1. Cl2 Re3 Se4 Tl1 [P-1]: HSE theoretical least direct gap 2.36 eV, theoretical band gap with spin-orbit coupling 2.10 eV, theoretical least direct gap with spin-orbit coupling 2.21 eV
2. AcWO4F [C2/m]: r²SCAN theoretical least direct gap 5.18 eV, theoretical band gap with spin-orbit coupling 5.06 eV